Bi2Cu4CoNi5 in Cm was studied in LDA (remark: another spin order may be lower), where its magnetic moment equals 2.47 μB per formula unit.
Within r2SCAN, SnCsF3 in Pnma is found to have a magnetic moment of 0.00 μB per formula unit.